Calculated properties

[MACE-MPA-0 (machine-learned potential)] Mn5FeCo6 [Cmmm]: unit-cell volume (Z = 2) = 284.2 Å³
[r2SCAN] K3U2HfS6 [C2/m]: unit-cell volume (24 atoms) = 607.0 Å³
[PET-OMat-S (machine-learned potential)] Cd3Zn5S8 [Pm]: unit-cell volume = 357.1 Å³, number of atoms in the cell = 16
[r2SCAN] NaCePu2S4 [P2/m]: unit-cell volume = 188.0 Å³, number of formula units Z = 1
[MACE-MPA-0 (machine-learned potential)] WFePt6 [P4/mmm]: unit-cell volume (8 atoms) = 122.2 Å³
[r2SCAN] Li3NpO4 [Fmmm]: unit-cell volume (Z = 8) = 668.7 Å³
[r2SCAN] SiH3F3·H2O [P2_1]: unit-cell volume (20 atoms) = 218.6 Å³, volume per atom = 10.93 Å³
[r2SCAN+D3(BJ)] Zr3S5Te [P3m1]: unit-cell volume = 216.2 Å³, number of atoms in the cell = 9
[r2SCAN+rVV10] Li4PbSb2 [R-3m]: unit-cell volume (hexagonal axes, Z = 3) = 469.8 Å³
[PBEsol] anatase HfO2 [I4_1/amd]: unit-cell volume = 165.1 Å³, number of formula units Z = 4, volume per atom = 13.76 Å³
[PBEsol] Pb4GeSTe4 [I4mm]: unit-cell volume = 617.5 Å³, number of atoms in the cell = 20
[WC] Hg6SeTe5 [P-4m2]: unit-cell volume = 406.9 Å³, number of atoms in the cell = 12, volume per atom = 33.91 Å³